Calculated properties

Within PBEsol, HfN (P63/mmc) (remark: doubtful) is found to have a mean Fermi velocity of 5.355 10⁵ m/s.